[r2SCAN meta-GGA] Rh5CoTa4 (P-1): net magnetic moment = 0.00 μB/formula unit
[r2SCAN meta-GGA] CoFeNaAs2 (I-4m2): net magnetic moment = 0.00 μB/formula unit
[MS2] rutile-type NiF2: net magnetic moment = 0.00 μB/formula unit
[HSE06 hybrid DFT] SrN2O4 (Cm): net magnetic moment = 0.00 μB/formula unit
[r²SCAN+rVV10] InK2RbAs2 (Cmce): net magnetic moment = 0.00 μB/formula unit
[r2SCAN meta-GGA] L12 MnPt3 (Pm-3m): net magnetic moment = 4.55 μB/formula unit
[r²SCAN+rVV10] Bi2SnNa3 (Imma): net magnetic moment = 0.00 μB/formula unit
[HSE06 hybrid DFT] NaLiLu2O4 (Cccm): net magnetic moment = 0.00 μB/formula unit